Simulation summary

delafossite LaCuO2, +3% uniaxial strain along [11-20] | HSE06 | calculated direct band gap: 3.901 eV | strain energy: 6.142 meV per atom | uniaxial tensile stress (negative in compression): 3.603 GPa
(11-20) rhombohedral BaLaNO surface in R3m, 11.3 Å film | HSE06 | calculated direct band gap: 1.671 eV